| crystal | symmetry | functional | remark | result |
|---|---|---|---|---|
| phosphorus pentaiodide | P4/nmm, No. 129 | r2SCAN+D3(BJ) | - | volume of the unit cell (Z = 2) 479.6 Å³ |
| CaMg₅P₄ | P3̄m1, No. 164 | HSE06 | - | volume of the unit cell 204.3 Å³; number of atoms in the cell 10 |
| Sn₄As₃P | Pm3̄m, No. 221 | PBEsol | doubtful | volume of the unit cell (8 atoms) 182.1 Å³ |
| NaCl-type scandium phosphide | - | CHGNet 0.3.0 (machine-learned potential) | - | volume of the unit cell 151.9 Å³; number of atoms in the cell 8; volume per atom 18.98 Å³ |
| TaWMo2C4 | P3m1 | PBEsol | - | volume of the unit cell 83.66 Å³; number of atoms in the cell 8 |
| MgRuAgSi | F-43m | SevenNet-0 (machine-learned potential) | - | volume of the unit cell 237.1 Å³; number of formula units Z 4 |
| Ca₂N₂I | C2/c, No. 15 | PBEsol | - | volume of the unit cell 386.4 Å³; number of atoms in the cell 20 |
| Cs₂Se₂ | Immm, No. 71 | r2SCAN+rVV10 | - | volume of the unit cell 376.2 Å³; number of formula units Z 2 |
| Zr₄IrPt | P4/mcc, No. 124 | PET-MAD-S 1.6 (machine-learned potential) | - | volume of the unit cell (Z = 2) 243.3 Å³; volume per atom 20.27 Å³ |
| In₅GaSe₆ | Cm, No. 8 | HSE06+D3 | - | volume of the unit cell (Z = 2) 701.6 Å³ |
| Zn₃Bi₄Sb₂ | P1̄, No. 2 | PBEsol | - | volume of the unit cell 470.3 Å³; number of formula units Z 2; volume per atom 26.13 Å³ |
| CdZn₇S₈ | P3m1, No. 156 | PET-MAD-S 1.6+D3(BJ) (machine-learned potential) | - | volume of the unit cell 319.2 Å³; number of atoms in the cell 16 |
| RbO4Cl | F-43m | PBE+D3(BJ) | - | volume of the unit cell 452.1 Å³; number of formula units Z 4; volume per atom 18.84 Å³ |
| Hf₂Se₃S₃ | Pm, No. 6 | r2SCAN+rVV10 | - | volume of the unit cell 179.4 Å³; number of formula units Z 1 |
| Sn₃As₄ | P6₃/m, No. 176 | PBE | - | volume of the unit cell 471.6 Å³; number of atoms in the cell 14 |
| Cs₂TaCl₆ | Fm3̄m, No. 225 | PBE | - | volume of the unit cell (36 atoms) 1198 Å³ |
| W4Se5STe2 | P1 | SevenNet-0+D3(BJ) (machine-learned potential) | - | volume of the unit cell 253.5 Å³; number of formula units Z 1 |
| TiTaNb2Co8 | R3m | MACE-MPA-0 (machine-learned potential) | - | volume of the unit cell (hexagonal axes, 36 atoms) 457.0 Å³ |
| Si4Sn3Ge | Fmm2 | GFN1-xTB (tight binding) | - | volume of the unit cell 819.7 Å³; number of atoms in the cell 32 |
| ZnFe₂GeN₄ | I2₁2₁2₁, No. 24 | r2SCAN | - | volume of the unit cell (64 atoms) 714.9 Å³ |
| SrMg(CO3)2 | R-3 | r2SCAN | - | volume of the unit cell (hexagonal axes, 30 atoms) 343.8 Å³; volume per atom 11.46 Å³ |
| CsTa₃O₆(SeO₃)₂ | P3̄m1, No. 164 | BEEF-vdW | - | volume of the unit cell 299.0 Å³; number of formula units Z 1 |
| Ag₅ICl₈ | I4̄m2, No. 119 | r2SCAN+rVV10 | - | volume of the unit cell (Z = 2) 714.6 Å³ |
| Au3Pd2Cu2Al2 | P3m1 | PBEsol | - | volume of the unit cell (Z = 1) 133.5 Å³ |
| Mn₃Al₂₂C₁₄ | P2/c, No. 13 | r2SCAN | - | volume of the unit cell 936.0 Å³; number of formula units Z 2 |
| HfCrAu₆ | P4/mmm, No. 123 | PBEsol | not the ground state | volume of the unit cell (Z = 1) 138.0 Å³ |
| Li₂VCoS₄ | C2/m, No. 12 | SevenNet-0 (machine-learned potential) | - | volume of the unit cell 238.9 Å³; number of atoms in the cell 16 |
| CoPt₄Zn | P4/mmm, No. 123 | MACE-MPA-0 (machine-learned potential) | - | volume of the unit cell 87.40 Å³; number of atoms in the cell 6 |
| Pb₂STe | C2/m, No. 12 | HSE06 | - | volume of the unit cell 485.5 Å³; number of formula units Z 4; volume per atom 30.34 Å³ |
| Sc₄Ga₃AlN₈ | P3m1, No. 156 | PET-OMat-S (machine-learned potential) | - | volume of the unit cell 208.7 Å³; number of formula units Z 1; volume per atom 13.04 Å³ |
| Sc₂FeGa | P4/mmm, No. 123 | r2SCAN | - | volume of the unit cell (4 atoms) 70.92 Å³ |
| W2Sb2O9 | Pbcn | r2SCANh | - | volume of the unit cell (52 atoms) 715.0 Å³ |